r2SCAN with HSE06 band edges gives a native selenium interstitial (Se_{i}) in wurtzite BeSe (defect formation energy minimized over growth conditions) (remark: further charges may be stable) a formation energy with Fermi level in mid gap of 4.05 eV.
r2SCAN with HSE06 band edges predicts that lanthanum incorporated on the calcium sublattice (LaCa) in scheelite-type CaMoO4 (defect formation energy minimized over growth conditions) (remark: further charges may be stable) has a formation energy with Fermi level in mid gap of -1.31 eV.